Computed values

At the r2SCANh level, NaLiMnBr2Cl2 (Pm, #6) (remark: another spin order may be lower) shows a net magnetic moment of 5.00 μB per formula unit.
According to r2SCAN, Gd4NiHf2O12 (P1, #1) (remark: the magnetic order is undecided) has a M_tot per f.u. of 2.00 Bohr magnetons.
At the WC level, TmZnSn2 (P4/nmm, #129) (remark: other calculations of this phase find no net moment) shows a total spin moment of 1.20 μB per formula unit.
According to r2SCAN+rVV10, CoNi2Zn2P2S2 (R3m, #160) (remark: the magnetic order is undecided) has a magnetic moment of 1.02 μB per formula unit.
According to r2SCAN+rVV10, V2O3(OH) (Pm) has a magnetic moment of 3.00 μB/formula unit.
At the r2SCAN level, RbSc5Te8 (C2/m, #12) shows a net moment of 0.00 μB/formula unit.
According to r2SCAN+U, Cs2NiPd3F12 (C2/m, #12) has a magnetic moment per formula unit of 0.00 μB.
At the r2SCAN level, YFe8Al4 (I4/mmm, #139) shows a net magnetisation of 18.94 μB per formula unit.
According to r2SCAN, ZrAsTe (Pnma, #62) has a magnetic moment of 0.00 μB per formula unit.
According to r2SCAN+rVV10, ZnSnBrF3 (R3m, #160) has a magnetic moment per formula unit of 0.00 μB.
At the r2SCAN+rVV10 level, zinc-blende scandium monophosphide shows a net magnetic moment of 0.00 μB per formula unit.
At the r2SCAN level, YAg2Zn3 (P6/mmm, #191) shows a net moment of 0.00 μB/formula unit.
At the r2SCAN level, Mo9NiSi6 (I-42m, #121) shows a net magnetic moment of 0.00 μB/formula unit.
According to OFR2, A15 V3Pt (Pm-3n, #223) has a magnetic moment of 0.00 μB/formula unit.
According to PBEsol, La4Fe2Zn2BC (I4/mmm, #139) (remark: another spin order may be lower) has a total magnetic moment of 0.55 μB/formula unit.
At the r2SCAN level, Pr2Ni7P4 (Pmn21) (remark: 4f moments left out) shows a magnetic moment of 0.00 μB per formula unit.